First-principles data

BPt3Y (#99)
functional: DFT (r2SCAN)
principal EFG component V_zz at the Y site: 2.26 ×10²¹ V/m²
Y quadrupolar asymmetry parameter η_Q: 0.00
principal EFG component V_zz at the B site: -0.83 ×10²¹ V/m²
B quadrupolar asymmetry parameter η_Q: 0.00
absolute value of the nuclear quadrupole coupling constant of boron: 0.814 MHz
highest nuclear quadrupole resonance frequency of boron: 0.407 MHz

As6Mo2NbTa (#8), at 3 GPa
functional: HISS
density of states N(E) averaged over approximately E_F ± 0.2 eV: 0.307 states/eV per atom